According to r²SCAN, SrMg2La in P4/mmm has a formation energy from the elements of -0.08 eV per atom.
At the LDA level, InAlGa2Sb4 in Amm2 shows a formation energy from the elements of -0.12 eV per atom.
At the r2SCAN+SOC level, Ti3GeTe8 in P2 (remark: doubtful: it includes the strain energy of another functional's geometry) shows a formation energy from the elements of -0.50 eV per atom.
According to HSE06, BaAsF in Cmcm has a formation energy from the elements of -2.46 eV per atom.
At the r²SCAN level, Nd3Mg3AgCd2 in P-62m shows a formation energy from the elements of -0.29 eV per atom.
According to r2SCAN+U, CeB2O4Br in P-1 has a formation energy from the elements of -2.93 eV per atom.
According to r²SCAN, Ba2Ir2Sn in C2/c has a formation energy from the elements of -0.46 eV per atom.
According to PET-MAD-S 1.6 (machine-learned potential), Mo4S7Te in R3m has a formation energy from the elements of -0.75 eV per atom.
According to r2SCAN+rVV10, LaPdBi2 in P21/m has a formation energy from the elements of -0.82 eV per atom.
According to r²SCAN, La3IrZn3 in C2/m has a formation energy from the elements of -0.46 eV per atom.
At the TM level, Mn4Fe3Ni in Fmmm (remark: doubtful: it includes the strain energy of another functional's geometry) shows a formation energy from the elements of 0.12 eV per atom.
At the PET-OMat-S (machine-learned potential) level, K2YBiSe2S2 in P2/m shows a formation energy from the elements of -1.32 eV per atom.
At the vdW-DF-cx level, GeSn2Se6 in C2/m shows a formation energy from the elements of -0.30 eV per atom.
At the r²SCAN level, Sc3InO6 in Ia-3 shows a formation energy from the elements of -3.33 eV per atom.
At the PET-OMAD-S (machine-learned potential) level, Li2SrGeSe2S2 in Fmm2 shows a formation energy from the elements of -1.20 eV per atom.
According to PBEsol, Sm3Co2Ge3 in Cmcm has a formation energy from the elements of -0.71 eV per atom.